Calculated properties

TiPd8Sn2 [C2/m]
functional: DFT (r2SCAN)
n(Sn 5p) per atom summed over filled states: 2.6
DOS-weighted average of E − EF over occupied Sn 5p states: -3.91 eV

ZrTiPd [I4mm]
functional: DFT (r2SCAN)
n(Zr 4d) per atom summed over filled states: 3.1
DOS-weighted average of E − EF over occupied Zr 4d states: -1.61 eV
n(Ti 3d) per atom summed over filled states: 2.8
DOS-weighted average of E − EF over occupied Ti 3d states: -1.49 eV
n(Pd 4d) per atom summed over filled states: 9.2
DOS-weighted average of E − EF over occupied Pd 4d states: -3.86 eV